Simulation summary

With r2SCAN, we obtain for Ga3CoTi4 [Pmm2, No. 25] a cell volume V (8 atoms) of 122.2 Å³.
With PBE, we obtain for Re6ScGe6 [P6/mmm, No. 191] a cell volume V of 211.2 Å³ and a number of atoms in the cell of 13.
Calculations on Ti2Ir2BiSb [Pm] with r2SCAN yield a cell volume V (24 atoms) of 477.1 Å³.
With PBEsol, we obtain for ZnO a cell volume V of 47.19 Å³ and a number of atoms in the cell of 4.
Calculations on ScInN2 [R3m, No. 160] with rev-vdW-DF2 yield a cell volume V (hexagonal axes) of 366.6 Å³ and a number of formula units Z of 6.
Calculations on Li6Ac2O7 [P-1, No. 2] with r2SCAN yield a cell volume V of 177.4 Å³, a number of formula units Z of 1 and a volume per atom of 11.83 Å³.
With r²SCAN+D3(BJ), we obtain for Sn2ZrS2Se4 [P3m1, No. 156] a cell volume V of 225.0 Å³ and a number of formula units Z of 1.
With MACE-MPA-0 (machine-learned potential), we obtain for ordered Ti0.2Hf0.8 [R-3m, No. 166] a cell volume V (hexagonal axes) of 325.3 Å³, a number of atoms in the cell of 15 and a volume per atom of 21.69 Å³.
With PET-OMAD-S (machine-learned potential), we obtain for Hf2SrBaO6 [P4/mmm, No. 123] a cell volume V of 140.3 Å³ and a number of formula units Z of 1.
Calculations on NiPtGeSi [Pmc2_1, No. 26] with MACE-MPA-0 (machine-learned potential) yield a cell volume V (8 atoms) of 115.9 Å³ and a volume per atom of 14.48 Å³.
Calculations on Ta2MoCo9 [P-3m1] with PBEsol yield a cell volume V of 136.8 Å³, a number of atoms in the cell of 12 and a volume per atom of 11.40 Å³.
Calculations on RbNaIn2Te4 [Pc] with r2SCAN yield a cell volume V of 562.2 Å³, a number of atoms in the cell of 16 and a volume per atom of 35.14 Å³.